First-principles data

Ta5Pd (space group P4/mmm, No. 123) / r²SCAN / conventional cell volume (6 atoms): 105.0 Å³
NaBC (space group P63/mmc, No. 194) / WC / cell volume V: 56.73 Å³ / number of formula units Z: 2
NaHf4OsBi2 (space group I4/mcm, No. 140) / r²SCAN / unit cell volume: 714.6 Å³ / number of formula units Z: 4
NbS2 (space group Cmcm, No. 63) / rVV10 / unit-cell volume: 236.9 Å³ / number of atoms in the cell: 12
Ba2NiCo2O6 (space group R-3m, No. 166) / PBE+U / unit-cell volume (hexagonal axes): 490.4 Å³ / number of atoms in the cell: 33 / volume per atom: 14.86 Å³
InBAl2P4 (space group P3m1, No. 156) / GFN1-xTB (tight binding) / volume of the conventional unit cell: 162.7 Å³ / number of atoms in the cell: 8
spinel CoFe2O4 (space group Fd-3m, No. 227) / PET-OMat-S (machine-learned potential) / unit cell volume (56 atoms): 626.5 Å³
CdZnSe2 (space group Pmn21, No. 31) / r²SCAN / conventional cell volume (8 atoms): 205.0 Å³
ThSi (space group P63/mmc, No. 194) / LDA / cell volume: 128.5 Å³ / number of atoms in the cell: 4
CdGeNSb (space group P3m1, No. 156) / PET-OMat-S (machine-learned potential) / cell volume V: 91.64 Å³ / number of atoms in the cell: 4 / volume per atom: 22.91 Å³
CaBeNF (space group I212121) / r²SCANh / unit cell volume: 186.2 Å³ / number of atoms in the cell: 16 / volume per atom: 11.64 Å³
Lu3Pb7 (space group Cmmm, No. 65) / PET-OMat-S (machine-learned potential) / unit cell volume (20 atoms): 567.6 Å³ / volume per atom: 28.38 Å³
In2CrF5 (space group C2/m) / r²SCAN+U+rVV10 / unit-cell volume: 265.3 Å³ / number of atoms in the cell: 16
rock-salt CaSe (space group Fm-3m) / r²SCAN+D3 / cell volume (8 atoms): 205.0 Å³
hexagonal-diamond Ge (space group P63/mmc) / PBE / cell volume (4 atoms): 95.76 Å³
BN (space group P-6m2, No. 187) / non-SCC DFTB (tight binding) / cell volume (2 atoms): 15.44 Å³
TlAlPo2 (space group I4/mcm, No. 140) / PET-MAD-S 1.6 (machine-learned potential) / cell volume V (16 atoms): 555.7 Å³
C14H12F2N2O3 (space group P-1, No. 2) / r²SCAN+rVV10 / unit cell volume (Z = 2): 631.0 Å³
MgSc2C (space group R-3m, No. 166) / r²SCAN / conventional cell volume (hexagonal axes, Z = 3): 231.2 Å³ / volume per atom: 19.27 Å³
LuBiO4 (space group I41/amd, No. 141) / r²SCAN / volume of the unit cell (Z = 4): 360.6 Å³ / volume per atom: 15.02 Å³
hcp Re (space group P63/mmc, No. 194) / LAK / cell volume V: 29.99 Å³ / number of atoms in the cell: 2
FeNi2TeO6 (space group R3) / MACE-MPA-0 (machine-learned potential) / unit-cell volume (hexagonal axes, Z = 3): 334.0 Å³
ZrRu6Al5 (space group Immm, No. 71) / r²SCAN / conventional cell volume (24 atoms): 335.3 Å³
Sc2FeCuCo4C2 (space group I4/mmm) / HSE06 (remark: doubtful: the cells may be in different spin or electronic states, so their differences needn't come from the stated change) / cell volume V (Z = 2): 218.3 Å³
In2PAs (space group R3m, No. 160) / MS2 / unit cell volume (hexagonal axes): 323.8 Å³ / number of formula units Z: 3
Fe5Co4Mn (space group P4/mmm, No. 123) / PBE / unit-cell volume (10 atoms): 114.5 Å³
GdNiO2 (space group R-3m) / MACE-MPA-0 (machine-learned potential) / unit cell volume (hexagonal axes): 205.6 Å³ / number of atoms in the cell: 12 / volume per atom: 17.13 Å³
CuY2S3 (space group P-3m1, No. 164) / PBEsol / unit cell volume (6 atoms): 113.5 Å³ / volume per atom: 18.91 Å³
Ag (space group Fm-3m, No. 225) / PET-MAD-S 1.6 (machine-learned potential) / unit cell volume: 69.85 Å³ / number of atoms in the cell: 4
rock salt KCl / LDA / volume of the conventional unit cell: 222.5 Å³ / number of formula units Z: 4
AlIn2Te2S2 (space group Cm, No. 8) / PET-OMAD-S (machine-learned potential) / volume of the unit cell: 345.9 Å³ / number of formula units Z: 2
AgZn2InS4 (space group I-42m, No. 121) / PBEsol / volume of the conventional unit cell: 342.6 Å³ / number of formula units Z: 2 / volume per atom: 21.41 Å³